DFT results

Compound	Space group	Functional	Bare intraband plasma frequency ħω_p [eV]	Minimum unscreened plasma energy over polarizations [eV]	Lowest bulk plasmon energy [eV]	Solar absorptivity of the opaque material [%]	Luminous transmittance of a 10 nm thick film [%]	Width of the energy range where the principal components of Re ε differ in sign [eV]
In2 Ir1 Nd1	Cmcm	r²SCAN	3.95	3.55	12.50	45	23	0.00